First-principles data

Crystal	Symmetry	System	Method	Threshold energy for strong absorption (10 per micrometer) [eV]	Reflectance at 589 nm [%]	n at 589 nm	k at 589 nm	n at 193 nm	k at 193 nm
IrAsTe	Pca21, No. 29	ε_[010] = -0.75%, uniaxial	r2SCANh	2.449	41.61	4.634	0.062	1.999	2.796
KTlBa2Br6	R3, No. 146	-	DFT-PBEsol	4.307	10.18	1.937	0.000	1.660	1.314